DFT results

## Cs2CaCu2S4 (space group C2/m)
PET-OMAD-S (machine-learned potential) results
volume of the unit cell (18 atoms): 438.3 Å³

## SiGeN₂O (space group P2₁)
r²SCAN results
volume of the unit cell: 128.0 Å³
number of atoms in the cell: 10

## intermetallic BaLa₂Fe (space group R3m)
GGA-PBEsol results
volume of the unit cell (hexagonal axes, 12 atoms): 401.9 Å³

## copper silver aluminum oxide CuAgAl₂O₄ (space group P2/m)
MACE-MPA-0 (machine-learned potential) results
volume of the unit cell (Z = 1): 87.50 Å³

## Ti₃BO (space group Cmcm)
GGA-PBEsol results
volume of the unit cell (20 atoms): 224.2 Å³
volume per atom: 11.21 Å³

## S8O (space group P-1)
r2SCAN+D4 results
volume of the unit cell (Z = 2): 436.0 Å³
volume per atom: 24.22 Å³

## intermetallic ZrAu₂CuZn₂ (space group C2/m)
HSEsol results
volume of the unit cell (12 atoms): 193.5 Å³

## strontium calcium neptunium nitride Sr₂CaNpN₄ (space group Fmm2)
r²SCAN results
volume of the unit cell (32 atoms): 524.8 Å³

## L12 ScAl3 (space group Pm-3m)
GGA-PBEsol results
volume of the unit cell: 67.51 Å³
number of formula units Z: 1

## BaZnPb (space group P63/mmc)
r²SCAN results
volume of the unit cell (Z = 2): 198.1 Å³
volume per atom: 33.02 Å³

## lanthanum copper nitride LaCuN₃ (space group R3̄m)
GGA-PBEsol results
volume of the unit cell (hexagonal axes, 15 atoms): 171.9 Å³

## Co₂B (dicobalt boride) (space group I4/mcm)
PET-OMat-S (machine-learned potential) results
volume of the unit cell (Z = 4): 103.9 Å³

## intermetallic AgCu (space group Cmmm)
r²SCAN results
volume of the unit cell: 231.0 Å³
number of atoms in the cell: 16

## WMo2S2Se4 (space group Cm)
PET-MAD-S 1.6+D3(BJ) (machine-learned potential) results
volume of the unit cell (18 atoms): 354.5 Å³

## scandium aluminum nitride Sc₄AlN₅ (space group C2/m)
GGA-PBE results
volume of the unit cell: 218.5 Å³
number of formula units Z: 2
volume per atom: 10.93 Å³

## CsBa₂SnS₄Cl (space group P2₁/c)
HSE results
volume of the unit cell: 1138 Å³
number of atoms in the cell: 36

## Pb₃Ge₂Si (space group Imm2)
PET-MAD-S 1.6 (machine-learned potential) results
volume of the unit cell (12 atoms): 374.1 Å³
volume per atom: 31.17 Å³

## CaSbAsO₆ (space group P312)
revTPSS results
volume of the unit cell (9 atoms): 114.7 Å³

## indium copper oxide InCuO (space group R3̄m)
r²SCAN results
volume of the unit cell (hexagonal axes): 601.9 Å³
number of atoms in the cell: 36
volume per atom: 16.72 Å³

## Pb₆Se₃STe₂ (space group C2)
PET-OMAD-S (machine-learned potential) results
volume of the unit cell: 712.0 Å³
number of atoms in the cell: 24
volume per atom: 29.67 Å³

## B₃PSb₂ (space group P3m1)
HISS+SOC results
volume of the unit cell (Z = 1): 93.19 Å³
volume per atom: 15.53 Å³

## h-scandium(III) nitride
GGA-PBEsol results
volume of the unit cell (4 atoms): 52.79 Å³

## NaAgS (space group I4/mmm)
MACE-MPA-0 (machine-learned potential) results
volume of the unit cell (24 atoms): 677.1 Å³
volume per atom: 28.21 Å³

## KBiO₃ (potassium bismuthate) (space group R3̄)
MACE-MPA-0 (machine-learned potential) results
volume of the unit cell (hexagonal axes): 542.4 Å³
number of atoms in the cell: 30

## rubidium strontium antimonide RbSrSb (space group P4/nmm)
r²SCAN results
volume of the unit cell: 277.1 Å³
number of atoms in the cell: 6

## Cu₂BeSiSe₄ (space group I4̄)
r²SCAN results
volume of the unit cell (16 atoms): 314.4 Å³

## lanthanum cobalt silicide LaCoSi (space group I4₁md)
MS1 results
volume of the unit cell (12 atoms): 238.7 Å³

## intermetallic BaCu₂In (space group Pmma)
HSE12s results
volume of the unit cell (8 atoms): 198.6 Å³

## RbBaCO₃F (space group P6̄m2)
SevenNet-0+D3(BJ) (machine-learned potential) results
volume of the unit cell: 135.5 Å³
number of formula units Z: 1

## hexagonal-diamond germanium
PET-MAD-S 1.6 (machine-learned potential) results
volume of the unit cell (4 atoms): 92.13 Å³

## ICl (iodine(I) chloride) (space group P2₁/c)
HSE results
remark: it relaxed far from the starting structure
volume of the unit cell: 719.5 Å³
number of atoms in the cell: 16
volume per atom: 44.97 Å³

## intermetallic Hf₃Ir₆Zn₂Ga (space group Immm)
MACE-MPA-0 (machine-learned potential) results
volume of the unit cell (24 atoms): 375.8 Å³